Task: estimate the r2SCAN result for LaIrAu (space group P-6m2).
Answer: conventional cell volume 70.25 Å³ and number of atoms in the cell 3

Task: estimate the r2SCAN result for Cu2HgSiSe2S2 (space group C2).
Answer: conventional cell volume (16 atoms) 332.6 Å³ and volume per atom 20.79 Å³

Task: estimate the rev-vdW-DF2 result for Tb$_3$Fe$_5$O$_{12}$ (space group No. 230).
Answer: conventional cell volume (160 atoms) 1888 Å³

Task: estimate the r2SCAN+rVV10 result for Ti$_2$Sn (space group No. 194).
Answer: conventional cell volume (6 atoms) 107.9 Å³ and volume per atom 17.98 Å³

Task: estimate the PBE result for B2 HfIr (space group No. 221).
Answer: conventional cell volume (Z = 1) 35.50 Å³

Q: What does r2SCAN give for Nb$_6$IrGa (space group No. 200)?
A: The conventional cell volume is 136.9 Å³ and the number of atoms in the cell is 8.

Q: What does r2SCAN+rVV10 give for YTiSbO$_6$ (space group No. 149)?
A: The conventional cell volume (Z = 1) is 111.7 Å³.

Q: What does r2SCAN+U+rVV10 give for FeWCl$_5$ (space group No. 12)?
A: The conventional cell volume (Z = 4) is 652.1 Å³.

Task: estimate the SCAN result for YB4 (space group P4/mbm).
Answer: conventional cell volume (Z = 4) 201.4 Å³

Q: What does PBEsol give for rutile-type WO$_2$?
A: The conventional cell volume is 65.55 Å³ and the number of atoms in the cell is 6.

Task: estimate the PET-OMat-S (machine-learned potential) result for InAlAsSb (space group No. 25).
Answer: conventional cell volume 118.7 Å³ and number of formula units Z 1

Q: What does r2SCAN give for ordered Ga$_{0.5}$In$_{0.5}$P$_{0.5}$As$_{0.5}$ (space group No. 25)?
A: The conventional cell volume (4 atoms) is 96.64 Å³.